| compound | symmetry | case | theory | result |
|---|---|---|---|---|
| orthorhombic zirconium titanium silicide (ZrTiSi2) | Amm2 | - | HSE06 hybrid DFT | electronic density of states near the Fermi level (within about 0.4 eV) 0.301 states/eV per atom; ΔE_mix vs. Cmcm ZrSi and Cmcm TiSi 43.96 meV per atom |
| WReSeS3 | - | sheet, -1% uniaxial strain along a shortest lattice vector | PET-OMAD-S (machine-learned potential) | E_strain 0.978 meV per atom; σ2D (uniaxial, tensile positive) -1.054 N/m |
| tetragonal HfAu intermetallic | P4/nmm | - | PET-OMat-S (machine-learned potential) | minimum optical phonon frequency ω_min at the Γ point (imaginary modes negative) 92.81 cm⁻¹ |
| tetragonal Ta2Nb intermetallic | I4/mmm | - | PET-MAD-S 1.6 (machine-learned potential) | minimum optical phonon frequency ω_min at the Γ point (imaginary modes negative) 117.1 cm⁻¹ |